First-principles data

Calculations on the Re(0001)/TaN(11−20) (ε-TaN structure) interface with r2SCAN+rVV10 yield an interface separation energy of 3.13 J/m^2, a work of adhesion Wad (at most 2γ_metal) of 3.13 J/m^2, an equilibrium wetting angle θeq of 91 degrees and an equilibrium interfacial distance d0 of 1.92 angstrom.

With r2SCAN+rVV10, we obtain for Ca5As3 (P63/mcm) a number of electrons outside the atoms per formula unit of 0.34.

Calculations on Ga₅PAs₂Sb₂ (Imm2, orthorhombic) with GGA-PBEsol yield a lowest zone-center optical phonon frequency (negative if imaginary) of 46.16 1/cm.

Calculations on SrGa₄O₇ (C2/c, monoclinic) (+1.6% uniaxial strain parallel to [001]) with MACE-MPA-0+D3(BJ) (machine-learned potential) yield a lowest zone-center optical phonon frequency (negative if imaginary) of 69.10 1/cm.

Calculations on CdHg₅SSe₅ (P3m1, trigonal) with r²SCAN yield an incompressibility of 51 GPa.

Calculations on V2MoTe6 (C2/m) with r2SCAN+rVV10 yield an elastic stiffness constant C44 of 26.9 GPa, an elastic stiffness constant C55 of 14.9 GPa, an elastic stiffness constant C66 of 27.9 GPa, an elastic stiffness constant C15 of 0.7 GPa, an elastic stiffness constant C25 of 1.6 GPa and an elastic stiffness constant C35 of 11.2 GPa.

With r²SCAN, we obtain for Sr₂PtZrO₆ (Fm-3m, cubic) a formation energy per atom of -2.67 eV per atom.

Calculations on RbLiF3 (P21/c) with r2SCAN + spin-orbit coupling yield a valence-band spin-splitting energy of 0.00 meV, a spin-splitting parameter α of the valence band of 0.00 eV Å, a CB spin splitting of 0.00 meV and a k-linear conduction-band spin-splitting coefficient of 0.00 eV Å.

Calculations on BaPd2S4 (P21/m) with MACE-MPA-0 (machine-learned potential) yield a formation energy per atom of -0.83 eV per atom.

With r2SCAN+rVV10, we obtain for CdSe (P6₃/m, hexagonal) (T = 300 K) a phonon frequency below which 50% of the heat is carried of 23 1/cm and a phonon frequency below which 90% of the heat is carried of 92 1/cm.

With r²SCAN, we obtain for CaLaAg₃ (Cmcm, orthorhombic) a product of resistivity and electron mean free path along the least favourable axis of 23.4 ×10⁻¹⁶ Ω m².

Calculations on Rb3Ba2NpSe6 (C2/m) with r2SCAN+rVV10 yield an electron band mass of 6.80 m_e.

With r2SCAN-L, we obtain for Ir₂S₃ (Pbcn, orthorhombic) a lattice constant a of 8.546 angstrom, a length of lattice vector b of 6.062 angstrom and a unit cell dimension c of 6.204 angstrom.

With r2SCAN+rVV10, we obtain for C20H8NiS12 (P-1) a plasma frequency of 0.42 eV, a r.m.s. Fermi speed of 1.51 ×10⁵ m/s, a figure of merit ρ0λ of 473 ×10⁻¹⁶ Ω m², an ωp,min of 0.07 eV, a largest principal value of ωp of 0.70 eV and a ρλ product along the best axis of 186 ×10⁻¹⁶ Ω m².

Calculations on Sn(Si) in NiSiP₂ (P3m1, trigonal) (11.1% Sn substitution) with GGA-PBEsol (remark: doubtful: this method may have relaxed the cell to another structure than the given one) yield an average DOS within approximately ±0.4 eV of the Fermi level of 0.355 states/eV per atom.

With r²SCAN, we obtain for NaP₄N₇ (C2/c, monoclinic) an energy above the convex hull of 0.0 meV per atom, a cohesive energy Ec of 4.62 eV per atom and a ρ of 3.08 g cm⁻³.